Simulation summary

Cr4Mn5O12 in P-1 | hybrid DFT (HSE06) | maximum absolute local magnetic moment on Mn (atomic-sphere integration): 4.02 μB | maximum absolute local magnetic moment on Cr (atomic-sphere integration): 2.48 μB | maximum absolute local magnetic moment on O (atomic-sphere integration): 0.10 μB
CoYGe in Pnma, neutral Va_Co center, Co-rich chemical potentials | DFT (r2SCAN) | energy of formation: 0.55 eV
ThCr2Si2-type BaRu2As2 in I4/mmm | DFT (r2SCAN) | ħω_max: 35 meV
CuRhTa in Ama2 | DFT (r2SCAN) | 5d orbital population per Ta atom (occupied states): 3.9 | normalized first moment of the occupied Ta 5d projected density of states about EF: -3.15 eV | 4d orbital population per Rh atom (occupied states): 8.3 | normalized first moment of the occupied Rh 4d projected density of states about EF: -3.26 eV | 3d orbital population per Cu atom (occupied states): 9.6 | normalized first moment of the occupied Cu 3d projected density of states about EF: -3.59 eV